Simulation summary

crystal & symmetry & method & remark & result \\
\hline
BaAg2SnSeS3 & #1 & r2SCAN + SOC & The undoped crystal's own electrons and holes change the coefficient by 10 μV/K or more up to 10¹⁸ per cm³ at 900 K, and the second set's often at heavier doping and lower temperature too. Those values hang on the gap, and on giving electrons and holes the same relaxation time. r2SCAN usually makes a gap too narrow. HSE06 gives these bands a gap of 1.21 eV & intrinsic electrical conductivity divided by the relaxation time at 600 K 0.0037 ×10¹⁸ per Ω m s; intrinsic electrical conductivity divided by the relaxation time at 900 K 0.058 ×10¹⁸ per Ω m s \\
PbPdF4 & #140 & r2SCAN + SOC & The undoped crystal's own electrons and holes change the coefficient by 10 μV/K or more up to 10¹⁹ per cm³ at 900 K, and the second set's often at heavier doping and lower temperature too. Those values, of which some even have their sign reversed, hang on the gap, and on giving electrons and holes the same relaxation time. r2SCAN usually makes a gap too narrow. HSE06 gives these bands a gap of 2.87 eV; The holes are so heavy that they may hop rather than move in bands, which the calculation assumes & relaxation-time-normalized electrical conductivity of the undoped crystal parallel to the a axis at 900 K 0.0043 ×10¹⁸ per Ω m s; intrinsic electrical conductivity in the c direction divided by the relaxation time at 900 K 0.0081 ×10¹⁸ per Ω m s \\